DFT results

| crystal | method | remark | band offset VBM(Gd2O3) − VBM(Sr2B2O5) [eV] | band offset CBM(Gd2O3) − CBM(Sr2B2O5) [eV] |
|---|---|---|---|---|
| cubic Gd2O3 (110)/monoclinic Sr2B2O5 (001) stack | r²SCAN+rVV10 with HSE06 band edges | 4f levels left out | 0.34 | -0.43 |